crystal & symmetry & method & result \\
\hline
IrAlSi & Pmn2$_{1}$, No. 31 & DFT-r2SCAN & 5d orbital population per Ir atom (occupied states) 8.1; normalized first moment of the occupied Ir 5d projected density of states about E$_{F}$ -4.00 eV; 3p orbital population per Al atom (occupied states) 2.1; normalized first moment of the occupied Al 3p projected density of states about E$_{F}$ -4.79 eV; 3p orbital population per Si atom (occupied states) 2.7; normalized first moment of the occupied Si 3p projected density of states about E$_{F}$ -5.18 eV \\
KSnI$_{2}$Br & P2$_{1}$/m, No. 11 & r2SCAN+rVV10 & 3p orbital population per K atom (occupied states) 6.0; normalized first moment of the occupied K 3p projected density of states about the VBM -13.54 eV; 5s orbital population per Sn atom (occupied states) 1.9; normalized first moment of the occupied Sn 5s projected density of states about the VBM -5.40 eV; 5p orbital population per Sn atom (occupied states) 1.6; 5p orbital population per I atom (occupied states) 5.4 \\
Zr$_{4}$Nb$_{2}$Ga$_{3}$C$_{3}$ & C2/c, No. 15 & DFT-r2SCAN & 4d orbital population per Zr atom (occupied states) 2.9; normalized first moment of the occupied Zr 4d projected density of states about E$_{F}$ -2.64 eV; 4d orbital population per Nb atom (occupied states) 4.0; normalized first moment of the occupied Nb 4d projected density of states about E$_{F}$ -2.86 eV; 4s orbital population per Ga atom (occupied states) 1.2; normalized first moment of the occupied Ga 4s projected density of states about E$_{F}$ -6.08 eV \\
C$_{4}$H$_{10}$Cl$_{2}$GaN & P2$_{1}$/c, No. 14 & r2SCAN+rVV10 & 2p orbital population per N atom (occupied states) 4.0; normalized first moment of the occupied N 2p projected density of states about the VBM -3.67 eV; 1s orbital population per H atom (occupied states) 0.7; normalized first moment of the occupied H 1s projected density of states about the VBM -4.33 eV; 4s orbital population per Ga atom (occupied states) 0.8; normalized first moment of the occupied Ga 4s projected density of states about the VBM -6.56 eV \\
Na$_{2}$Mo$_{3}$Te$_{3}$O$_{16}$ & C2, No. 5 & DFT-r2SCAN & 2p orbital population per O atom (occupied states) 4.8; normalized first moment of the occupied O 2p projected density of states about the VBM -2.82 eV \\
Gd$_{3}$NiAlS$_{7}$ & P6$_{3}$, No. 173 & DFT-r2SCAN & 5d orbital population per Gd atom (occupied states) 1.8; 4f orbital population per Gd atom (occupied states) 7.1; normalized first moment of the occupied Gd 4f projected density of states about the VBM -4.62 eV; 3d orbital population per Ni atom (occupied states) 8.5; normalized first moment of the occupied Ni 3d projected density of states about the VBM -2.21 eV; 3p orbital population per Al atom (occupied states) 1.6 \\
TaAgAl$_{2}$ & P4/mmm, No. 123 & DFT-r2SCAN & 5d orbital population per Ta atom (occupied states) 4.5; normalized first moment of the occupied Ta 5d projected density of states about E$_{F}$ -2.36 eV; 4d orbital population per Ag atom (occupied states) 9.7; normalized first moment of the occupied Ag 4d projected density of states about E$_{F}$ -5.98 eV; 3p orbital population per Al atom (occupied states) 2.3; normalized first moment of the occupied Al 3p projected density of states about E$_{F}$ -4.01 eV \\
NaLiHgTe$_{2}$ & C2/m, No. 12 & r2SCAN+rVV10 & 5d orbital population per Hg atom (occupied states) 10; normalized first moment of the occupied Hg 5d projected density of states about the VBM -6.87 eV; 5s orbital population per Te atom (occupied states) 1.8; normalized first moment of the occupied Te 5s projected density of states about the VBM -10.69 eV; 5p orbital population per Te atom (occupied states) 5.1; normalized first moment of the occupied Te 5p projected density of states about the VBM -1.79 eV \\
nantokite (CuCl) & - & DFT-r2SCAN & 3d orbital population per Cu atom (occupied states) 9.9; normalized first moment of the occupied Cu 3d projected density of states about the VBM -1.30 eV; 3p orbital population per Cl atom (occupied states) 5.6; normalized first moment of the occupied Cl 3p projected density of states about the VBM -5.67 eV \\
CaAgZnSn$_{2}$ & I-4m2, No. 119 & DFT-r2SCAN & 5p orbital population per Sn atom (occupied states) 3.6; normalized first moment of the occupied Sn 5p projected density of states about E$_{F}$ -2.89 eV \\
C10H11NO8Zn & P21 & r2SCAN+rVV10 & 2p orbital population per N atom (occupied states) 3.7; normalized first moment of the occupied N 2p projected density of states about the VBM -5.63 eV; 1s orbital population per H atom (occupied states) 0.5; normalized first moment of the occupied H 1s projected density of states about the VBM -6.53 eV; 3d orbital population per Zn atom (occupied states) 10; normalized first moment of the occupied Zn 3d projected density of states about the VBM -4.49 eV \\
Rb$_{3}$PaPu$_{2}$S$_{6}$ & C2/m, No. 12 & r2SCAN+rVV10 & 4p orbital population per Rb atom (occupied states) 6.0; normalized first moment of the occupied Rb 4p projected density of states about E$_{F}$ -12.60 eV; 6d orbital population per Pa atom (occupied states) 2.4; 5f orbital population per Pa atom (occupied states) 1.8; normalized first moment of the occupied Pa 5f projected density of states about E$_{F}$ -1.53 eV; 6d orbital population per Pu atom (occupied states) 1.8 \\
GdNiSi$_{2}$ & Cmcm, No. 63 & DFT-r2SCAN & 3p orbital population per Si atom (occupied states) 2.9; normalized first moment of the occupied Si 3p projected density of states about E$_{F}$ -3.70 eV \\
In$_{4}$SnBi & Pmmn, No. 59 & DFT-r2SCAN & 5p orbital population per Sn atom (occupied states) 2.4; normalized first moment of the occupied Sn 5p projected density of states about E$_{F}$ -2.80 eV; 6s orbital population per Bi atom (occupied states) 1.8; normalized first moment of the occupied Bi 6s projected density of states about E$_{F}$ -10.68 eV; 6p orbital population per Bi atom (occupied states) 3.1; normalized first moment of the occupied Bi 6p projected density of states about E$_{F}$ -2.71 eV \\
SrSnAs & P4/nmm, No. 129 & r2SCAN+rVV10 & 5s orbital population per Sn atom (occupied states) 1.6; normalized first moment of the occupied Sn 5s projected density of states about E$_{F}$ -7.16 eV; 5p orbital population per Sn atom (occupied states) 2.5; 4s orbital population per As atom (occupied states) 1.7; normalized first moment of the occupied As 4s projected density of states about E$_{F}$ -10.30 eV; 4p orbital population per As atom (occupied states) 4.4 \\
Cs$_{2}$AuF$_{6}$ & C2/m, No. 12 & DFT-r2SCAN & 5p orbital population per Cs atom (occupied states) 6.0; normalized first moment of the occupied Cs 5p projected density of states about the VBM -5.80 eV; 5d orbital population per Au atom (occupied states) 8.3; normalized first moment of the occupied Au 5d projected density of states about the VBM -4.83 eV; 2p orbital population per F atom (occupied states) 5.6; normalized first moment of the occupied F 2p projected density of states about the VBM -3.16 eV \\
InGaSeS & P3m1, No. 156 & r2SCAN+rVV10 & 4p orbital population per Se atom (occupied states) 4.4; normalized first moment of the occupied Se 4p projected density of states about the VBM -2.61 eV; 3p orbital population per S atom (occupied states) 4.5; normalized first moment of the occupied S 3p projected density of states about the VBM -3.51 eV \\
C$_{8}$H$_{24}$Cl$_{4}$N$_{2}$Pb & Cmc2$_{1}$, No. 36 & r2SCAN+rVV10 & 2p orbital population per N atom (occupied states) 3.9; normalized first moment of the occupied N 2p projected density of states about the VBM -7.93 eV; 1s orbital population per H atom (occupied states) 0.7; normalized first moment of the occupied H 1s projected density of states about the VBM -5.41 eV; 6s orbital population per Pb atom (occupied states) 2.0; normalized first moment of the occupied Pb 6s projected density of states about the VBM -6.21 eV \\
Ba$_{2}$RhIrZn$_{6}$ & R-3m, No. 166 & DFT-r2SCAN & 3d orbital population per Zn atom (occupied states) 10; normalized first moment of the occupied Zn 3d projected density of states about E$_{F}$ -7.17 eV \\
ZnAsF$_{5}$ & C2/c, No. 15 & DFT-r2SCAN & 2p orbital population per F atom (occupied states) 5.6; normalized first moment of the occupied F 2p projected density of states about the VBM -3.36 eV \\
CaIn2SnBr6 & R3 & r2SCAN+rVV10 & 4p orbital population per Br atom (occupied states) 5.5; normalized first moment of the occupied Br 4p projected density of states about the VBM -2.32 eV \\
Tl$_{2}$ZnSiTe$_{4}$ & I-42m, No. 121 & r2SCAN+rVV10 & 6s orbital population per Tl atom (occupied states) 1.8; normalized first moment of the occupied Tl 6s projected density of states about the VBM -4.85 eV; 6p orbital population per Tl atom (occupied states) 1.2; 3d orbital population per Zn atom (occupied states) 10; normalized first moment of the occupied Zn 3d projected density of states about the VBM -6.83 eV; 3p orbital population per Si atom (occupied states) 2.5 \\
C$_{7}$H$_{19}$Cl$_{2}$IrOP$_{2}$ & Pc, No. 7 & r2SCAN+rVV10 & 3p orbital population per P atom (occupied states) 2.4; normalized first moment of the occupied P 3p projected density of states about the VBM -3.47 eV; 2p orbital population per O atom (occupied states) 4.4; normalized first moment of the occupied O 2p projected density of states about the VBM -5.73 eV; 3p orbital population per Cl atom (occupied states) 5.6; normalized first moment of the occupied Cl 3p projected density of states about the VBM -1.25 eV \\
Y$_{3}$Cu$_{2}$Ge$_{4}$ & C2/m, No. 12 & DFT-r2SCAN & 4p orbital population per Ge atom (occupied states) 3.1; normalized first moment of the occupied Ge 4p projected density of states about E$_{F}$ -3.18 eV \\
PtSi & I4/mcm, No. 140 & DFT-r2SCAN & 5d orbital population per Pt atom (occupied states) 9.0; normalized first moment of the occupied Pt 5d projected density of states about E$_{F}$ -3.85 eV; 3p orbital population per Si atom (occupied states) 2.7; normalized first moment of the occupied Si 3p projected density of states about E$_{F}$ -4.45 eV \\
Mg$_{2}$Rh$_{4}$GaSn & P4/mmm, No. 123 & DFT-r2SCAN & 5s orbital population per Sn atom (occupied states) 1.3; normalized first moment of the occupied Sn 5s projected density of states about E$_{F}$ -8.70 eV; 5p orbital population per Sn atom (occupied states) 2.8; normalized first moment of the occupied Sn 5p projected density of states about E$_{F}$ -4.25 eV \\
Sr$_{2}$PtAu$_{2}$ & C2/m, No. 12 & DFT-r2SCAN & 5d orbital population per Pt atom (occupied states) 9.5; normalized first moment of the occupied Pt 5d projected density of states about E$_{F}$ -2.49 eV; 5d orbital population per Au atom (occupied states) 9.8; normalized first moment of the occupied Au 5d projected density of states about E$_{F}$ -4.54 eV \\
Nb$_{2}$V$_{3}$Ru & R-3m, No. 166 & DFT-r2SCAN & 4d orbital population per Nb atom (occupied states) 4.2; normalized first moment of the occupied Nb 4d projected density of states about E$_{F}$ -2.14 eV; 3d orbital population per V atom (occupied states) 3.9; normalized first moment of the occupied V 3d projected density of states about E$_{F}$ -1.87 eV; 4d orbital population per Ru atom (occupied states) 7.2; normalized first moment of the occupied Ru 4d projected density of states about E$_{F}$ -3.44 eV \\
YTaPd$_{6}$ & P4/mmm, No. 123 & DFT-r2SCAN & 4d orbital population per Y atom (occupied states) 2.0; normalized first moment of the occupied Y 4d projected density of states about E$_{F}$ -3.78 eV; 5d orbital population per Ta atom (occupied states) 3.6; normalized first moment of the occupied Ta 5d projected density of states about E$_{F}$ -4.12 eV; 4d orbital population per Pd atom (occupied states) 9.3; normalized first moment of the occupied Pd 4d projected density of states about E$_{F}$ -4.03 eV \\
Ba$_{2}$LaIrO$_{6}$ & Fm-3m, No. 225 & DFT-r2SCAN & 5p orbital population per Ba atom (occupied states) 5.9; normalized first moment of the occupied Ba 5p projected density of states about E$_{F}$ -12.79 eV; 5d orbital population per La atom (occupied states) 1.4; normalized first moment of the occupied La 5d projected density of states about E$_{F}$ -3.82 eV; 4f orbital population per La atom (occupied states) 0.3; normalized first moment of the occupied La 4f projected density of states about E$_{F}$ -3.02 eV \\
C$_{7}$H$_{7}$BO$_{3}$ & C2/c, No. 15 & r2SCAN+rVV10 & 2p orbital population per O atom (occupied states) 4.8; normalized first moment of the occupied O 2p projected density of states about the VBM -3.64 eV \\
La3Pd13B2 & P6/mmm & DFT-r2SCAN & 2p orbital population per B atom (occupied states) 2.3; normalized first moment of the occupied B 2p projected density of states about E$_{F}$ -4.59 eV \\